DFT results

Crystal, Symmetry, Theory, Result
tetragonal Fe2VAl, I-4m2, DFT (r2SCAN), unit-cell volume 103.0 Å³; number of atoms in the cell 8
trigonal GaSiO3, P-31m, SCAN+rVV10, unit-cell volume (Z = 2) 114.2 Å³
monoclinic La5Y5Sc2, C2/m, DFT (r2SCAN), unit-cell volume 814.8 Å³; number of formula units Z 2
monoclinic SiGe5N8, Cc, HSE12, unit-cell volume 667.1 Å³; number of formula units Z 4; volume per atom 11.91 Å³
ScSn, Cmcm, r2SCAN+SOC, unit-cell volume 189.8 Å³; number of formula units Z 4
monoclinic SiGeS4, P2_1, HSE06+D3(BJ), unit-cell volume 270.4 Å³; number of atoms in the cell 12; volume per atom 22.54 Å³
trigonal Hf2Pd3Si4, P-3m1, N12, unit-cell volume (9 atoms) 155.7 Å³
Mg4RhAu6Ga6, Im-3m, DFT (r2SCAN), unit-cell volume 580.0 Å³; number of formula units Z 2; volume per atom 17.06 Å³
rhombohedral SrCa2Sc4O9, R32, DFT (PBEsol), unit-cell volume (hexagonal axes) 624.7 Å³; number of atoms in the cell 48
hexagonal Ge3Si, P-6m2, GFN1-xTB (tight binding), unit-cell volume (8 atoms) 189.6 Å³
trigonal TiMoReS6, P3m1, r2SCAN+rVV10, unit-cell volume 163.8 Å³; number of formula units Z 1
tetragonal Fe2RuGa, P4/mmm, DFT (r2SCAN), unit-cell volume 52.08 Å³; number of formula units Z 1
NaLiH2Se2, Pnn2, DFT (r2SCAN), unit-cell volume (12 atoms) 265.9 Å³
orthorhombic YbZr2O5, Cmcm, DFT (r2SCAN), unit-cell volume (Z = 4) 473.3 Å³
hexagonal TiNbMn2Ge2, P-62m, DFT (r2SCAN), unit-cell volume 276.1 Å³; number of formula units Z 3
hexagonal ScMoC2, P6_3/mmc, PET-OMat-S (machine-learned potential), unit-cell volume (8 atoms) 88.88 Å³
hexagonal LiBa2Cu, P6_3/mmc, vdW-DF3-opt2, unit-cell volume 295.0 Å³; number of formula units Z 2; volume per atom 36.87 Å³
rhombohedral Na3ScF6, R3, DFT (r2SCAN), "unit-cell volume (hexagonal axes, Z = 3) 402.0 Å³"
WMoSi4, P2, PET-OMat-S (machine-learned potential), unit-cell volume 244.3 Å³; number of formula units Z 3
monoclinic Li2CrO3, C2/c, r2SCAN+U, unit-cell volume (24 atoms) 237.4 Å³
orthorhombic TiPt, Pnma, DFT (r2SCAN), unit-cell volume (8 atoms) 129.1 Å³; volume per atom 16.14 Å³
trigonal AcCuTeO6, P312, DFT (PBEsol), unit-cell volume (Z = 1) 124.4 Å³; volume per atom 13.83 Å³
3R-MoSe2, R3m, PET-OMat-S+D3(BJ) (machine-learned potential), "unit-cell volume (hexagonal axes, 9 atoms) 177.3 Å³; volume per atom 19.71 Å³"
hexagonal CaAl2P2, P6_3/mmc, r2SCAN+rVV10, unit-cell volume 211.4 Å³; number of atoms in the cell 10; volume per atom 21.14 Å³